{"formula": "F", "sg": "C2/m", "xc": "r2SCAN+D3(BJ)", "lowest optical phonon at the zone centre (negative if imaginary) [cm⁻¹]": 86.62}
{"formula": "PbCd2STe2", "sg": "P3m1", "case": "(11-20) surface, 7.0 Å film", "xc": "MACE-MPA-0 (machine-learned potential)", "surface energy [J/m²]": 0.17}
{"formula": "V2WCr3", "sg": "Cmmm", "xc": "DFT (r2SCAN)", "shear modulus [GPa]": 75.8, "Young's modulus [GPa]": 198, "Poisson ratio": 0.31, "density [g/cm³]": 9.38, "hydrostatic bulk modulus [GPa]": 169, "universal anisotropy index": 0.81}
{"formula": "Co5Pt", "sg": "P4/mmm", "xc": "DFT (r2SCAN)", "colour CIELAB (L*)": 83, "colour CIELAB (a*)": 0.00, "colour CIELAB (b*)": 0.00, "colour CIELAB (C*)": 0.00}
{"formula": "CoNiRh2", "sg": "I-4m2", "xc": "DFT (r2SCAN)", "remark": "metallic, and in good metals electrons carry most of the heat", "bulk over shear modulus": 2.43, "longitudinal sound speed [km/s]": 5.74, "transverse sound speed [km/s]": 2.96, "mean sound speed [km/s]": 3.31, "Debye temperature [K]": 424, "minimum lattice thermal conductivity [W/(m K)]": 1.2}
{"formula": "YScOSe2", "sg": "P4/nmm", "xc": "DFT (r2SCAN)", "bulk modulus [GPa]": 79}
{"formula": "non-crystalline In0.64Sn0.24Ga0.12O1.62", "xc": "r2SCAN+rVV10", "remark": "a learned potential made the glass; this method failed its lab check; its conductivities tend to be low", "Allen-Feldman thermal conductivity (600 K) [W/(m K)]": 0.889}
{"formula": "Y3CuSnS7", "sg": "P6_3", "case": "P substitutional on S (site 1 of 3), on 1 of 14 sublattice sites", "xc": "MS-PBEl", "remark": "doubtful: the moment doesn't fit the electron count, so bands are partly filled on this k-mesh", "computed widest gap near the Fermi level [eV]": 1.635, "computed gap between filled and empty levels [eV]": 0.000}